DFT results

At the SCAN level, lanthanum metal (La) (Im-3m, #229) shows a volume of the conventional unit cell of 75.69 Å³, a number of atoms in the cell of 2 and a volume per atom of 37.84 Å³.

At the rSCAN level, SiGe (Pmma) shows a volume of the conventional unit cell of 85.66 Å³ and a number of formula units Z of 2.

At the SevenNet-l3i5 (machine-learned potential) level, the Fe-Co-Pt compound Fe3Co2Pt (P-3m1, #164) shows a conventional cell volume (6 atoms) of 72.87 Å³.

According to r2SCAN+rVV10, barium calcium cadmium antimonide (BaCaCdSb2) (Cmc2_1, #36) has a unit-cell volume (Z = 4) of 656.4 Å³ and a volume per atom of 32.82 Å³.